First-principles data

crystal & space group & system & method & remark & result \\
\hline
Ca$_{3}$Pb & #221 & - & r²SCAN & metallic, and in good metals electrons carry most of the heat & B/G ratio 1.03; longitudinal sound velocity 4.00 km/s; transverse acoustic velocity 2.60 km/s; mean sound velocity v$_{m}$ 2.85 km/s; Debye temperature (Θ$_{D}$) 268 K; κ$_{L}$,min 0.51 W/m-K \\
CrReO4 & C2/m & - & r²SCAN+U & may be too low, without LO-TO splitting & phonon cut-off frequency ν$_{max}$ 830 cm-1 \\
Ni$_{20}$Sn$_{3}$B$_{6}$ & #225 & Ni(2p) photoemission peak, reference: NiAl, in space group 221 & r²SCAN & - & core-electron binding energy (CEBE) measured from the Fermi level 852.51 eV; ΔBE -0.29 eV; initial-state BE shift -0.07 eV; final-state relaxation component of ΔBE -0.21 eV \\
IrRh$_{2}$ & - & (001)-oriented film, approximately 11 Å thick & r²SCAN & - & N(E) within ~0.2 eV of E$_{F}$ 1.248 states/eV per atom \\
Ti$_{9}$CuC$_{6}$Sb$_{2}$ & #12 & - & PBEsol & - & net spin moment 0.00 Bohr magnetons per atom \\
NiCoPdS$_{4}$ & #74 & - & HSE06 & - & theoretical bandgap 0.00 eV \\
CsTlRuBr$_{6}$ & #149 & - & r²SCAN+rVV10 & - & convex hull distance ΔE$_{hull}$ 103 meV/atom; cohesive energy E$_{c}$ 2.92 eV atom⁻¹; mass density 4.54 g/cm^3; SOC-corrected formation energy -0.833 eV atom⁻¹ \\
BiSbOSe$_{2}$ & #36 & - & WC & - & directionally averaged hole effective mass (harmonic mean) 0.484 m0 \\
tungsten carbide on top of InAlAs$_{2}$ (001) & - & - & r²SCAN & - & interface energy per unit area 2.79 J/m2 \\
CeScCl$_{5}$ & #11 & - & r²SCAN+U & - & m*$_{DOS}$ (electrons) 17 m0; CB effective density of states at room temperature 1.8e+21 cm⁻³; energy offset of the next same-spin conduction band 0.00 eV; energy of the opposite-spin conduction band minimum above the CBM 0.16 eV; effective mass of holes 9.0 m0; density of states effective mass of holes 8.0 m0 \\
ZrRhSi2 & Pnma & (211) surface & r²SCAN & - & γ$_{surf}$ 1.51 J/m2 \\
HgZnO$_{2}$ & #122 & - & r²SCAN & - & volume-specific absorption cross-section σ$_{abs}$/V of a small sphere in H₂O (400–700 nm) 10 μm²/μm³; volume-specific absorption cross-section σ$_{abs}$/V of a small sphere in H₂O (700–1350 nm) 6.4 μm²/μm³ \\